According to r2SCAN meta-GGA, NiVO₄ in C2/m, No. 12 has a unit cell volume of 262.5 Å³ and a number of atoms in the cell of 24. At the PET-OMat-S+D3(BJ) (machine-learned potential) level, InGa₂AlSe₆ in C2/c, No. 15 (remark: doubtful: a label or description may not fit the structure that was computed) shows a cell volume of 947.9 Å³, a number of formula units Z of 4 and a volume per atom of 23.70 Å³. At the r2SCAN meta-GGA level, CuAu-type CuInS₂ shows a cell volume V of 84.85 Å³, a number of atoms in the cell of 4 and a volume per atom of 21.21 Å³. According to DFT (PBEsol), L12 PdFe₃ in Pm3̄m, No. 221 has a conventional cell volume of 49.54 Å³ and a number of atoms in the cell of 4. At the PET-OMat-S (machine-learned potential) level, MoCo₂B₄ in Immm, No. 71 shows a cell volume V of 115.3 Å³ and a number of atoms in the cell of 14. At the r2SCAN meta-GGA level, K₃YSb₂O₆ in P3̄m1, No. 164 shows a volume of the unit cell (Z = 1) of 224.5 Å³. At the PET-MAD-S 1.6+D3(BJ) (machine-learned potential) level, InS in R3m, No. 160 shows a volume of the conventional unit cell (hexagonal axes, 12 atoms) of 314.3 Å³. According to DFT (PBEsol), AgAlPbS₄ in C2, No. 5 has a unit cell volume of 984.5 Å³ and a number of atoms in the cell of 42. At the optB86b-vdW level, SnGeF₄ in P2₁, No. 4 shows a unit cell volume of 198.8 Å³, a number of formula units Z of 2 and a volume per atom of 16.57 Å³. According to r2SCAN meta-GGA, CuTa2O6 in P42/mnm has a volume of the conventional unit cell (Z = 2) of 204.3 Å³. At the HSE06 hybrid DFT level, KZnCl₃ in Pm3̄m, No. 221 shows a cell volume (5 atoms) of 120.1 Å³. According to PET-OMat-S (machine-learned potential), PtPdAuCd in P2/m, No. 10 has a unit cell volume (Z = 1) of 68.19 Å³ and a volume per atom of 17.05 Å³.